Simulation summary

We ran GGA-PBEsol on tetragonal BaPbSe2 (P4/mmm) (remark: doubtful: the cell and its end members may not have kept one structure) and found that its E_mix (ref. BaSe and PbSe, both Fm-3m) is 33.67 meV atom⁻¹.